Within DFT-r2SCAN, PdCu2 [C2/m] is found to have a unit cell volume of 152.4 Å³ and a number of atoms in the cell of 12.
orthorhombic Mn2SiO4 [Pnma, no. 62] was studied in rev-vdW-DF2, where its unit cell volume equals 323.1 Å³ and its number of formula units Z equals 4.
Within DFT-r2SCAN, trigonal ZnGeTeO6 [P312, no. 149] is found to have a unit cell volume of 97.02 Å³, a number of atoms in the cell of 9 and a volume per atom of 10.78 Å³.
Within DFT-PBEsol, CsCdP [P4/nmm] is found to have a unit cell volume (6 atoms) of 171.9 Å³.
tetragonal TaLuYAsO8 [I-4m2, no. 119] was studied in DFT-PBEsol, where its unit cell volume (Z = 2) equals 324.2 Å³.
Within DFT-r2SCAN, tetragonal Ga4Co3Mn [P4/mmm, no. 123] is found to have a unit cell volume of 97.52 Å³ and a number of formula units Z of 1.
Within MS2, orthorhombic CdTmCsTe3 [Cmcm, no. 63] is found to have a unit cell volume of 888.7 Å³, a number of atoms in the cell of 24 and a volume per atom of 37.03 Å³.
hexagonal FeMn3Hf2 [P63/mmc, no. 194] was studied in PET-OMat-S (machine-learned potential), where its unit cell volume (Z = 2) equals 166.2 Å³.
rhombohedral Ag6AsPS6 [R3, no. 146] was studied in DFT-r2SCAN, where its unit cell volume (hexagonal axes) equals 899.1 Å³ and its number of formula units Z equals 3.
W2MoGeSi5 [Cm] was studied in DFT-PBEsol, where its unit cell volume (Z = 2) equals 244.6 Å³.
monoclinic Ta4AsP3 [C2, no. 5] was studied in DFT-PBEsol, where its unit cell volume equals 253.7 Å³, its number of formula units Z equals 2 and its volume per atom equals 15.86 Å³.
Within DFT-HSE06, tetragonal Cu4W [I4/m, no. 87] is found to have a unit cell volume of 126.4 Å³, a number of formula units Z of 2 and a volume per atom of 12.64 Å³.